Computed values

compound; functional; remark; Allen-Feldman thermal conductivity at 600 K [W/m·K]
melt-quenched amorphous S-Sb-Ge (33 at.% Sb and 17 at.% Ge, balance S); r2SCAN+rVV10; "a learned potential made the glass; this method failed its lab check; its conductivities tend to be low"; 0.168